When CaCo4Sn4Ge2 in I-42m is calculated with r2SCAN+SOC, the magnetocrystalline anisotropy constant is 0.0046 MJ/m³ and the anisotropy energy E_ani is 0.0014 meV per magnetic atom.
We ran r2SCAN on La6InBi in P4/mmm and found that its imaginary dielectric function ε2 (interband only) at 0.5 eV is 67, its imaginary dielectric function ε2 (interband only) at 0.75 eV is 50, its imaginary dielectric function ε2 (interband only) at 1 eV is 51, its imaginary dielectric function ε2 (interband only) at 1.25 eV is 43, its imaginary dielectric function ε2 (interband only) at 1.5 eV is 28 and its imaginary dielectric function ε2 (interband only) at 2 eV is 17.
When the OsB2/β-Ga2O3(001) interface is calculated with r2SCAN, the interfacial energy per unit area (γ_int) is 1.26 J/m².
When monoclinic Rb3La2AcSe6 in C2/m, monoclinic is calculated with r2SCAN+rVV10, the electron band mass is 0.62 mₑ.
We ran HSE06 on cubic Ba4AsSe3 in Pm-3m, cubic and found that its calculated energy gap for one spin direction is 2.31 eV.
We ran HSE06 on SrMgTi2SnO8 in Cm and found that its calculated E_gap is 4.59 eV.
We ran r2SCAN+U on triclinic SrMnO2(SO4) in P-1, triclinic and found that its V/N is 13.2 A^3/atom.
When orthorhombic Y7InS5 in Cmcm, orthorhombic is calculated with r2SCAN, the Y 4d PDOS per atom integrated over occupied states is 2.1, the In 5s PDOS per atom integrated over occupied states is 1.2, the centroid of the occupied In 5s PDOS (EF = 0) is -5.66 eV, the In 5p PDOS per atom integrated over occupied states is 2.6, the centroid of the occupied In 5p PDOS (EF = 0) is -1.66 eV and the S 3p PDOS per atom integrated over occupied states is 4.6.